DFT-r2SCAN gives Ti3Ag7C2 (P-3m1) a total magnetic moment of 0.00 μB per formula unit.
DFT-PBEsol gives AgFeI4 (C2) a total magnetic moment of 0.00 μB per formula unit.